Calculated properties

Q: What does GAM give for SnSi2C3 [Imm2, #44]?
A: The energy of mixing from SiC and SnC in the F-43m structure is 80.90 meV/atom.